DFT results

Calculations on Sr2AgIn4Al3 (P-4m2) with r2SCAN yield a 3p-projected electron count per Al site in the occupied bands of 2.4 and an occupied Al 3p band center relative to the Fermi level of -2.92 eV. Calculations on SnV<sub>4</sub>Nb (F-43m) with r2SCAN yield a 5p-projected electron count per Sn site in the occupied bands of 3.1 and an occupied Sn 5p band center relative to the Fermi level of -3.66 eV. Calculations on strontium magnesium tungstate (Sr<sub>2</sub>MgWO<sub>6</sub>) (C2/m) with r2SCAN yield a 5d-projected electron count per W site in the occupied bands of 3.1, an occupied W 5d band center relative to the valence band maximum of -4.16 eV, a 2p-projected electron count per O site in the occupied bands of 5.1 and an occupied O 2p band center relative to the valence band maximum of -2.07 eV. Calculations on Al<sub>3</sub>PdBa (Cmcm) with r2SCAN yield a 5p-projected electron count per Ba site in the occupied bands of 5.9, an occupied Ba 5p band center relative to the Fermi level of -13.03 eV, a 4d-projected electron count per Pd site in the occupied bands of 9.4, an occupied Pd 4d band center relative to the Fermi level of -3.23 eV, a 3p-projected electron count per Al site in the occupied bands of 2.3 and an occupied Al 3p band center relative to the Fermi level of -2.48 eV. With r2SCAN+rVV10, we obtain for SnCdCl<sub>4</sub> (P2/m) a 4d-projected electron count per Cd site in the occupied bands of 10, an occupied Cd 4d band center relative to the valence band maximum of -7.74 eV, a 5s-projected electron count per Sn site in the occupied bands of 2.0, an occupied Sn 5s band center relative to the valence band maximum of -4.51 eV, a 5p-projected electron count per Sn site in the occupied bands of 1.3 and a 3p-projected electron count per Cl site in the occupied bands of 5.5. Calculations on ZrGaKBr<sub>6</sub> (P-31c) with r2SCAN+rVV10 yield a 3p-projected electron count per K site in the occupied bands of 6.0, an occupied K 3p band center relative to the valence band maximum of -12.84 eV, a 4s-projected electron count per Ga site in the occupied bands of 1.9, an occupied Ga 4s band center relative to the valence band maximum of -2.72 eV, a 4p-projected electron count per Ga site in the occupied bands of 1.0 and a 4d-projected electron count per Zr site in the occupied bands of 2.5. Calculations on AlBa<sub>3</sub>S<sub>4</sub>Cl (Pnma) with r2SCAN+rVV10 yield a 5p-projected electron count per Ba site in the occupied bands of 6.0, an occupied Ba 5p band center relative to the valence band maximum of -11.93 eV, a 3p-projected electron count per Al site in the occupied bands of 1.8, a 3p-projected electron count per S site in the occupied bands of 5.2, an occupied S 3p band center relative to the valence band maximum of -1.37 eV and a 3p-projected electron count per Cl site in the occupied bands of 5.8. With r2SCAN, we obtain for Co<sub>5</sub>HfSc<sub>4</sub> (P4/mmm) a 3d-projected electron count per Sc site in the occupied bands of 2.0, an occupied Sc 3d band center relative to the Fermi level of -1.68 eV, a 5d-projected electron count per Hf site in the occupied bands of 3.2, an occupied Hf 5d band center relative to the Fermi level of -2.50 eV, a 3d-projected electron count per Co site in the occupied bands of 7.9 and an occupied Co 3d band center relative to the Fermi level of -1.73 eV. With r2SCAN, we obtain for Ir<sub>2</sub>Ba (P6/mmm) a 5p-projected electron count per Ba site in the occupied bands of 6.0, an occupied Ba 5p band center relative to the Fermi level of -13.15 eV, a 5d-projected electron count per Ir site in the occupied bands of 8.0 and an occupied Ir 5d band center relative to the Fermi level of -2.95 eV. With r2SCAN+rVV10, we obtain for C<sub>12</sub>H<sub>32</sub>Cl<sub>2</sub>CuN<sub>4</sub>O<sub>8</sub> (P-1) a 2p-projected electron count per C site in the occupied bands of 3.0, an occupied C 2p band center relative to the valence band maximum of -5.45 eV, a 2p-projected electron count per O site in the occupied bands of 4.7, an occupied O 2p band center relative to the valence band maximum of -4.20 eV, a 3p-projected electron count per Cl site in the occupied bands of 1.4 and an occupied Cl 3p band center relative to the valence band maximum of -8.73 eV. Calculations on YScInAl (P4mm) with r2SCAN yield a 5p-projected electron count per In site in the occupied bands of 2.3, an occupied In 5p band center relative to the Fermi level of -2.58 eV, a 3p-projected electron count per Al site in the occupied bands of 2.3 and an occupied Al 3p band center relative to the Fermi level of -2.49 eV. Calculations on PdCa<sub>2</sub>O<sub>4</sub> (Pbam) with r2SCAN yield a 4d-projected electron count per Pd site in the occupied bands of 7.9, an occupied Pd 4d band center relative to the valence band maximum of -3.63 eV, a 2p-projected electron count per O site in the occupied bands of 5.1 and an occupied O 2p band center relative to the valence band maximum of -2.47 eV. Calculations on NaTl3Cu4Te2O12 (C2/m) with r2SCAN+U yield a 5s-projected electron count per Te site in the occupied bands of 0.7, an occupied Te 5s band center relative to the valence band maximum of -9.68 eV, a 5p-projected electron count per Te site in the occupied bands of 1.3, an occupied Te 5p band center relative to the valence band maximum of -5.60 eV, a 2p-projected electron count per O site in the occupied bands of 5.0 and an occupied O 2p band center relative to the valence band maximum of -2.93 eV. With r2SCAN+rVV10, we obtain for BaSbTe<sub>3</sub> (P2<sub>1</sub>2<sub>1</sub>2<sub>1</sub>) a 5p-projected electron count per Ba site in the occupied bands of 6.0, an occupied Ba 5p band center relative to the valence band maximum of -13.13 eV, a 5s-projected electron count per Sb site in the occupied bands of 1.9, an occupied Sb 5s band center relative to the valence band maximum of -8.88 eV, a 5p-projected electron count per Sb site in the occupied bands of 2.7 and a 5s-projected electron count per Te site in the occupied bands of 1.9. Calculations on C2H5F6N2Sb (P21/c) with r2SCAN+rVV10 yield a 5s-projected electron count per Sb site in the occupied bands of 0.6, an occupied Sb 5s band center relative to the valence band maximum of -7.03 eV, a 5p-projected electron count per Sb site in the occupied bands of 0.8, an occupied Sb 5p band center relative to the valence band maximum of -3.81 eV, a 2p-projected electron count per C site in the occupied bands of 2.8 and an occupied C 2p band center relative to the valence band maximum of -3.34 eV. Calculations on CuRb<sub>2</sub>F<sub>6</sub> (I4/mmm) with r2SCAN yield a 4p-projected electron count per Rb site in the occupied bands of 6.0, an occupied Rb 4p band center relative to the valence band maximum of -7.02 eV, a 3d-projected electron count per Cu site in the occupied bands of 8.6, an occupied Cu 3d band center relative to the valence band maximum of -4.30 eV, a 2p-projected electron count per F site in the occupied bands of 5.6 and an occupied F 2p band center relative to the valence band maximum of -2.03 eV. Calculations on Pu<sub>2</sub>AcK<sub>3</sub>Te<sub>6</sub> (C2/m) with r2SCAN+rVV10 yield a 3p-projected electron count per K site in the occupied bands of 6.0, an occupied K 3p band center relative to the valence band maximum of -13.86 eV, a 6d-projected electron count per Ac site in the occupied bands of 1.9, a 5f-projected electron count per Ac site in the occupied bands of 0.4, an occupied Ac 5f band center relative to the valence band maximum of -2.43 eV and a 6d-projected electron count per Pu site in the occupied bands of 2.0. Calculations on In<sub>4</sub>Mg<sub>4</sub>La<sub>3</sub> (Immm) with r2SCAN yield a 5d-projected electron count per La site in the occupied bands of 2.2, an occupied La 5d band center relative to the Fermi level of -1.47 eV, a 4f-projected electron count per La site in the occupied bands of 0.1, an occupied La 4f band center relative to the Fermi level of -0.95 eV, a 5s-projected electron count per In site in the occupied bands of 1.3 and an occupied In 5s band center relative to the Fermi level of -5.49 eV. Calculations on Sn<sub>8</sub>Ba<sub>2</sub>Sb (P-1) with r2SCAN yield a 5p-projected electron count per Ba site in the occupied bands of 6.0, an occupied Ba 5p band center relative to the Fermi level of -13.92 eV, a 5s-projected electron count per Sn site in the occupied bands of 1.6, an occupied Sn 5s band center relative to the Fermi level of -6.92 eV, a 5p-projected electron count per Sn site in the occupied bands of 2.7 and an occupied Sn 5p band center relative to the Fermi level of -2.72 eV. With r2SCAN+U, we obtain for V<sub>2</sub>FeCuO<sub>7</sub> (C2) a 2p-projected electron count per O site in the occupied bands of 4.9 and an occupied O 2p band center relative to the valence band maximum of -4.70 eV. Calculations on TcHg<sub>2</sub>F<sub>6</sub> (P-1) with r2SCAN yield a 5d-projected electron count per Hg site in the occupied bands of 9.9, an occupied Hg 5d band center relative to the valence band maximum of -5.41 eV, a 4d-projected electron count per Tc site in the occupied bands of 4.5, an occupied Tc 4d band center relative to the valence band maximum of -3.51 eV, a 2p-projected electron count per F site in the occupied bands of 5.6 and an occupied F 2p band center relative to the valence band maximum of -4.44 eV. With r2SCAN, we obtain for Pd<sub>8</sub>MgLa<sub>3</sub> (R3m) a 5d-projected electron count per La site in the occupied bands of 2.2, an occupied La 5d band center relative to the Fermi level of -2.81 eV, a 4f-projected electron count per La site in the occupied bands of 0.2, an occupied La 4f band center relative to the Fermi level of -2.40 eV, a 4d-projected electron count per Pd site in the occupied bands of 9.3 and an occupied Pd 4d band center relative to the Fermi level of -3.05 eV. Calculations on Zn<sub>3</sub>AgMn (Cmcm) with r2SCAN yield a 3d-projected electron count per Mn site in the occupied bands of 5.7, an occupied Mn 3d band center relative to the Fermi level of -3.16 eV, a 4d-projected electron count per Ag site in the occupied bands of 9.9, an occupied Ag 4d band center relative to the Fermi level of -5.27 eV, a 3d-projected electron count per Zn site in the occupied bands of 10 and an occupied Zn 3d band center relative to the Fermi level of -7.79 eV. Calculations on C15H11N3O3 (Cc) with r2SCAN+rVV10 yield a 2p-projected electron count per N site in the occupied bands of 3.1 and an occupied N 2p band center relative to the valence band maximum of -6.63 eV. With r2SCAN, we obtain for SrCu4Al8 (I4/mmm) a 3d-projected electron count per Cu site in the occupied bands of 9.7, an occupied Cu 3d band center relative to the Fermi level of -4.14 eV, a 3p-projected electron count per Al site in the occupied bands of 2.4 and an occupied Al 3p band center relative to the Fermi level of -4.06 eV. Calculations on ZnCuRhMn (I-4m2) with r2SCAN yield a 3d-projected electron count per Zn site in the occupied bands of 10 and an occupied Zn 3d band center relative to the Fermi level of -7.59 eV. Calculations on Zr<sub>2</sub>Se<sub>2</sub>S (C2/m) with r2SCAN yield a 4d-projected electron count per Zr site in the occupied bands of 2.9, a 4p-projected electron count per Se site in the occupied bands of 4.5, an occupied Se 4p band center relative to the Fermi level of -4.15 eV, a 3p-projected electron count per S site in the occupied bands of 4.6 and an occupied S 3p band center relative to the Fermi level of -4.57 eV. Calculations on Pd<sub>3</sub>Te<sub>2</sub> (R32) with r2SCAN yield a 4d-projected electron count per Pd site in the occupied bands of 9.2, an occupied Pd 4d band center relative to the Fermi level of -3.08 eV, a 5s-projected electron count per Te site in the occupied bands of 1.8, an occupied Te 5s band center relative to the Fermi level of -12.12 eV, a 5p-projected electron count per Te site in the occupied bands of 4.1 and an occupied Te 5p band center relative to the Fermi level of -4.04 eV. With r2SCAN, we obtain for Pd<sub>6</sub>FeCr (P4/mmm) a 3d-projected electron count per Cr site in the occupied bands of 4.8, an occupied Cr 3d band center relative to the Fermi level of -1.73 eV, a 3d-projected electron count per Fe site in the occupied bands of 6.3, an occupied Fe 3d band center relative to the Fermi level of -4.14 eV, a 4d-projected electron count per Pd site in the occupied bands of 9.3 and an occupied Pd 4d band center relative to the Fermi level of -2.88 eV. Calculations on FeBa<sub>2</sub>Te<sub>3</sub> (Pnma) with r2SCAN+rVV10 yield a 5p-projected electron count per Te site in the occupied bands of 5.2 and an occupied Te 5p band center relative to the valence band maximum of -2.30 eV. With r2SCAN, we obtain for GaZn<sub>3</sub>Ir<sub>2</sub>Sr<sub>2</sub> (Cm) a 5d-projected electron count per Ir site in the occupied bands of 8.6, an occupied Ir 5d band center relative to the Fermi level of -2.29 eV, a 3d-projected electron count per Zn site in the occupied bands of 10, an occupied Zn 3d band center relative to the Fermi level of -7.22 eV, a 4s-projected electron count per Ga site in the occupied bands of 1.5 and an occupied Ga 4s band center relative to the Fermi level of -6.53 eV. Calculations on MgPbI<sub>4</sub> (C2/m) with r2SCAN+rVV10 yield a 6s-projected electron count per Pb site in the occupied bands of 2.0, an occupied Pb 6s band center relative to the valence band maximum of -7.04 eV, a 6p-projected electron count per Pb site in the occupied bands of 1.6, a 5p-projected electron count per I site in the occupied bands of 5.4 and an occupied I 5p band center relative to the valence band maximum of -1.90 eV.